First-principles data

Crystal, Space group, Functional, Remark, Ratio of bulk modulus to shear modulus, v_l [km/s], Shear sound velocity [km/s], Debye-averaged speed of sound [km/s], Debye temperature (Θ_D) [K], Lower limit of lattice thermal conductivity [W/m·K]
orthorhombic Nb4RhIr3, "Pmmm, no. 47", DFT-r2SCAN, "metallic, and in good metals electrons carry most of the heat", 2.61, 5.38, 2.71, 3.04, 361, 0.96